DFT results

rhombohedral ordered Sn0.375Si0.625 [R3m, rhombohedral] / GGA-PBEsol / volume of the conventional unit cell (hexagonal axes, 24 atoms) 597.4 Å³ / volume per atom 24.89 Å³
CsMgAuSe2 [Cmme] / PET-OMat-S (machine-learned potential) / volume of the conventional unit cell (20 atoms) 627.2 Å³